r2SCAN predicts that ZrTiAs₂ (space group P3̄m1, no. 164) has an elastic stiffness C11 of 190 GPa, an elastic stiffness C12 of 82.5 GPa, an elastic stiffness C13 of 92.6 GPa, an elastic stiffness C33 of 217 GPa, an elastic stiffness C44 of 115 GPa and an elastic stiffness C14 of -5.8 GPa. r2SCAN predicts that RhCuAl2 (space group Cmme) has a L* of 78, a CIELAB a* of 0.00, a color parameter b* of 4 and a C*ab of 4. r2SCAN predicts that CdSiN2 (space group Pna21) has a pressure derivative of the band gap of 29.7 meV/GPa, a theoretical volume deformation potential of the band gap aV of -5.64 eV, a theoretical hydrostatic deformation potential of the lowest direct gap (dE/d ln V) of -6.06 eV and a bulk modulus of 190 GPa. HSE06 gives InAlP₂ (space group P4̄m2, no. 115) (at 2 GPa) an a-axis length of 3.985 angstrom, a lattice constant c of 11.29 angstrom, a mass per unit volume of 3.774 g/cm^3, an average distance from each atom to its closest neighbor of 2.423 angstrom, a shortest In–neighbor distance in the first coordination shell of 2.506 angstrom and a longest In bond length in the first coordination shell of 2.516 angstrom. r²SCAN+rVV10 with HSE06 band edges gives a film of magnesium oxide (100) on barium stannate (100) a band offset VBM(film) − VBM(substrate) of 0.159 eV and a band offset CBM(film) − CBM(substrate) of 4.27 eV. r2SCAN predicts that Cu₆Au₂Al (space group C2/m, no. 12) has an average Bader charge of Cu of 0.01 e, an average Bader charge of Au of -0.93 e and an average Bader charge of Al of 1.80 e. HSE06 predicts that Li₂P₃ (space group C2/m, no. 12) has a theoretical energy gap of 1.5 eV. r2SCAN gives Sr₂LaCu₂GaO₇ (space group Ima2, no. 46) (at 300 K) a κL along a of 2.4 W/m-K, a b-axis lattice thermal conductivity of 2.8 W/m-K and a phonon thermal conductivity parallel to c of 3.8 W/m-K. r2SCAN gives LaPd₅Sb₂ (space group Immm, no. 71) a ρλ product along the least favorable axis of 23.3 ×10⁻¹⁶ Ω m². r2SCAN gives MgNi4In (space group F-43m) a magnetic moment per atom of 0.0 μB per atom. r2SCAN predicts that the (0001) surface of Zr2Ta3Ir (space group P63/mmc) (ending in half a plane of Ir over Zr) has an E_vac − EF of 3.4 eV. LDA gives Mg2SO (space group Cmmm) a theoretical energy gap of 2.1 eV.